Calculated properties

## magnesium boride MgB [Cmcm, No. 63]
r2SCAN meta-GGA results
volume: 12.3 Å³/atom

## Bi<sub>4</sub>P<sub>2</sub>Se<sub>3</sub> [P-3m1, No. 164]
MACE-MPA-0+D3(BJ) (machine-learned potential) results
volume: 26.7 Å³/atom

## C<sub>10</sub>H<sub>10</sub>Br<sub>2</sub>CdN<sub>2</sub> [Pnnm, No. 58]
r2SCAN+rVV10 results
volume: 12.0 Å³/atom

## CaBiTe<sub>2</sub>Br [C2/m, No. 12]
DFT (PBEsol) results
volume: 35.0 Å³/atom